Calculated properties

We ran GGA-PBEsol on SrWAs3 (C2/m, No. 12) and found that its cell volume is 524.9 Å³, its number of formula units Z is 4 and its volume per atom is 26.24 Å³.
We ran PBE0 on KSc(SO4)2 (Cm, No. 8) and found that its cell volume (24 atoms) is 348.7 Å³ and its volume per atom is 14.53 Å³.
When LaGdO3 (P3m1, No. 156) is calculated with r2SCAN+rVV10, the cell volume is 75.70 Å³ and the number of atoms in the cell is 5.
We ran GGA-PBEsol on Ta3SbS10 (Pmm2, No. 25) and found that its cell volume (14 atoms) is 358.0 Å³.
When PtAlCrSe4 (C2/m, No. 12) is calculated with r2SCAN+rVV10, the cell volume is 603.4 Å³ and the number of atoms in the cell is 28.
When Hf2CN (P-3m1) is calculated with DFT-LDA, the cell volume (Z = 1) is 46.39 Å³.
When WOCl4 (I4, No. 79) is calculated with PET-MAD (a learned potential that was trained on r2SCAN), at its own relaxed structure and not DFT's, the cell volume is 304.0 Å³ and the number of formula units Z is 2.
When zinc-blende HgSe is calculated with Stillinger-Weber (force field), the cell volume (Z = 4) is 225.2 Å³.